Calculations on Y₈C₄Bi (space group #12) with r²SCAN yield a Bi-site Vzz of 25.0 ×10²¹ V/m², a η of the EFG at Bi of 0.09, a magnitude of the Bi quadrupole coupling constant of 255 MHz and a highest-frequency Bi NQR line of 42.5 MHz.
Calculations on belovite-type NaSr₃GdP₃O₁₂F with r²SCAN yield a P-site Vzz of 1.05 ×10²¹ V/m², a η of the EFG at P of 0.74, a F-site Vzz of -0.71 ×10²¹ V/m² and a η of the EFG at F of 0.00.
With r²SCAN, we obtain for Sn₉Y₂Sr (space group #123) a Sr-site Vzz of 1.37 ×10²¹ V/m², a η of the EFG at Sr of 0.00, a magnitude of the Sr quadrupole coupling constant of 10.1 MHz, a highest-frequency Sr NQR line of 1.68 MHz, an Y-site Vzz of -1.14 ×10²¹ V/m² and a η of the EFG at Y of 0.00.
Calculations on AlMn₆CaGe₅ (space group #8) with r²SCAN yield a Ca-site Vzz of -0.93 ×10²¹ V/m², a η of the EFG at Ca of 0.23, a magnitude of the Ca quadrupole coupling constant of 0.916 MHz, a highest-frequency Ca NQR line of 0.195 MHz, an Al-site Vzz of -1.99 ×10²¹ V/m² and a η of the EFG at Al of 0.17.
With r²SCAN, we obtain for CrMn2Zn (space group P4/mmm) a Cr-site Vzz of -1.04 ×10²¹ V/m², a η of the EFG at Cr of 0.00, a magnitude of the Cr quadrupole coupling constant of 3.79 MHz, a highest-frequency Cr NQR line of 1.89 MHz, a Mn-site Vzz of -0.80 ×10²¹ V/m² and a η of the EFG at Mn of 0.00.
With r²SCAN, we obtain for UEu₂SrO₆ (space group #14) a Sr-site Vzz of -7.54 ×10²¹ V/m², a η of the EFG at Sr of 0.84, a magnitude of the Sr quadrupole coupling constant of 55.6 MHz and a highest-frequency Sr NQR line of 8.72 MHz.
Calculations on CuLaSe₂ (space group #14) with r²SCAN yield a La-site Vzz of -7.76 ×10²¹ V/m², a η of the EFG at La of 0.17, a magnitude of the La quadrupole coupling constant of 38.7 MHz, a highest-frequency La NQR line of 8.26 MHz, a Cu-site Vzz of 1.63 ×10²¹ V/m² and a η of the EFG at Cu of 0.33.
Calculations on V₂CaRb₂O₇ (space group #14) with r²SCAN yield a Ca-site Vzz of 0.72 ×10²¹ V/m², a η of the EFG at Ca of 0.66, a magnitude of the Ca quadrupole coupling constant of 0.709 MHz and a highest-frequency Ca NQR line of 0.145 MHz.
With r²SCAN, we obtain for PuY₂Li₃S₆ (space group #12) an Y-site Vzz of 1.16 ×10²¹ V/m² and a η of the EFG at Y of 0.07.
With r²SCAN, we obtain for Nb2Rh4Zn3 (space group C2/m) a Nb-site Vzz of 5.14 ×10²¹ V/m², a η of the EFG at Nb of 0.07, a magnitude of the Nb quadrupole coupling constant of 39.7 MHz and a highest-frequency Nb NQR line of 6.62 MHz.
Calculations on RbTlMoO4 (space group P21/m) with r²SCAN yield a Rb-site Vzz of -7.04 ×10²¹ V/m², a η of the EFG at Rb of 0.04, a magnitude of the Rb quadrupole coupling constant of 22.7 MHz, a highest-frequency Rb NQR line of 11.4 MHz, a Tl-site Vzz of 6.18 ×10²¹ V/m² and a η of the EFG at Tl of 0.88.
With r²SCAN, we obtain for Zn₅Cu₄Ru (space group #47) a Ru-site Vzz of -1.95 ×10²¹ V/m², a η of the EFG at Ru of 0.55, a magnitude of the Ru quadrupole coupling constant of 21.7 MHz and a highest-frequency Ru NQR line of 6.18 MHz.